Computed values

tetragonal Li$_2$TlBO$_4$ [No. 121] was studied in DFT-r2SCAN, where its formation energy equals -1.89 eV/atom. Ta2ReRu [Fm-3m] was studied in DFT-PBE, where its formation energy equals -0.37 eV/atom. Within DFT-PBEsol, hexagonal Mg$_6$RhCd$_2$ [No. 189] is found to have a formation energy of -0.20 eV/atom. cubic TaW$_7$ [No. 229] was studied in DFT-PBEsol, where its formation energy equals -0.05 eV/atom. Within HSEsol, monoclinic Rb$_2$ZnI$_4$ [No. 11] is found to have a formation energy of -1.27 eV/atom. Within DFT-r2SCAN, monoclinic YCH [No. 12] is found to have a formation energy of -0.60 eV/atom. Within r2SCAN+rVV10, orthorhombic AuBr$_2$Cl [No. 58] is found to have a formation energy of -0.22 eV/atom. InBP2 [P-4m2] was studied in DFT-PBEsol, where its formation energy equals 0.05 eV/atom. Within DFT-r2SCAN, hexagonal Na$_2$PdGa [No. 194] is found to have a formation energy of -0.26 eV/atom. Within DFT-PBEsol, trigonal CdHg$_2$Zn$_3$Se$_3$Te$_3$ [No. 157] is found to have a formation energy of -0.33 eV/atom. tetragonal Y$_2$MgPd$_2$ [No. 127] was studied in DFT-PBE, where its formation energy equals -0.78 eV/atom. Within r2SCAN+U, orthorhombic Tl$_2$NiCoCl$_6$ [No. 51] is found to have a formation energy of -1.08 eV/atom.